r²SCAN run on CeAg3Al6 (P6/mmm) finished: formation energy per atom = -0.16 eV atom⁻¹
r2SCAN+rVV10 run on NiTa₂Se₅ (Cmcm, No. 63) finished: average volume per atom = 22.1 Å^3/atom
r2SCAN+rVV10 run on BaGaSi (P6̄m2, No. 187) finished: magnetic moment per atom = 0.00 μ_B/atom
PBE0 run on GaAl₂P₂As (P3m1, No. 156), under biaxial strain of +3% in the (0001) plane, other dimensions fixed finished: theoretical E_gap = 2.57 eV
GGA-PBE run on GeS (R3m, No. 160) finished: C33 = 32.20 GPa, C44 = 34.57 GPa, Poisson's ratio from the Hill-averaged bulk and shear moduli = 0.214, polycrystalline longitudinal sound velocity = 4.160 km s⁻¹, speed of sound (shear waves, polycrystal) = 2.509 km s⁻¹, elastic Debye temperature θ_D = 299.1 K
r2SCAN+rVV10 run on SnGeBi4Te8 (C2/m), sheet, 2 layers finished: surface ionization potential (IP) = 5.07 eV
r²SCAN run on Lu₂ScTl₃ (Cmmm, No. 65) finished: largest atomic magnetic moment = 0.48 μB, magnetic polarization J = 0.00 T, spin polarization ratio at the Fermi energy (absolute value) = 0.0 %, magnetic energy difference ΔE = E_other − E_FM (lowest-energy other order) = -11.5 meV per magnetic atom
r²SCAN run on MnCo₂H₃ (Immm, No. 71) finished: density = 7.12 g cm⁻³, cohesion energy = 3.24 eV atom⁻¹, density of states at the Fermi level = 0.37 per eV per atom
r²SCAN run on NaZr₂TiN₄ (Cmmm, No. 65) finished: formation energy per atom = -1.65 eV atom⁻¹
PET-OMAD-S (machine-learned potential) run on CdZrO₃ (R3̄, No. 148) finished: average volume per atom = 13.1 Å^3/atom
GGA-PBEsol run on Al₃Ag (P4/mmm, No. 123), in the Ru₃Ag lattice finished: average nearest-neighbor distance = 2.688 Å, mean bond length between the Al site and its 12 nearest neighbours = 2.718 Å
GGA-PBEsol run on Ga₃AlSb₂As₂ (Pmm2, No. 25) finished: theoretical highest occupied to lowest unoccupied eigenvalue gap = 0.164 eV
r²SCAN run on orthorhombic LaGaO3 (Pnma) finished: conduction-band effective mass = 0.48 m₀
GGA-PBE run on SiGeO₄ (I4₁md, No. 109) (remark: doubtful: it includes the strain energy of another functional's geometry) finished: alloy formation enthalpy from the P42/mnm parent compounds GeO₂ and SiO₂ = 23.82 meV/atom
r2SCAN+rVV10 run on TlZnF₃ (Pm3̄m, No. 221) finished: average volume per atom = 13.8 Å^3/atom
GGA-PBEsol run on damiaoite (PtIn₂) finished: cell length a = 6.375 Å, density = 10.89 g cm⁻³, average nearest-neighbor distance = 2.761 Å, smallest interatomic separation = 2.761 Å [measured: a = 6.353 Å (fluorite), density = 10.94 g/cm³ (damiaoite)]